First-principles data

We ran r2SCAN meta-GGA on Mo3NPd (Pm-3m) and found that its real part of the dielectric constant at a wavelength of 633 nm is -0.63 and its imaginary part of the dielectric constant at a wavelength of 633 nm is 23.

When the orthorhombic Al6Mn(100) surface is calculated with r2SCAN meta-GGA, the surface energy per unit area is 1.29 J/m^2.